Q: What does r2SCAN meta-GGA give for Mg2Mn3VS8 (C2/m, No. 12)?
A: The hull distance is 54 meV per atom, the cohesion energy is 4.10 eV per atom and the ρ is 3.18 g/cm^3.

Q: What does HSE06+D3(BJ) give for ZrSe2I2 (C2/m, No. 12) (+1% biaxial strain in the (001) plane)?
A: The volume is 30.7 Å^3/atom.

Task: estimate the r2SCAN+rVV10 result for Cs2TcIBr5 (I4mm, No. 107).
Answer: E_form -1.30 eV per atom

Task: estimate the HSE06 hybrid DFT result for BaGeO3 (I4_1/a, No. 88).
Answer: calculated electronic band gap 3.41 eV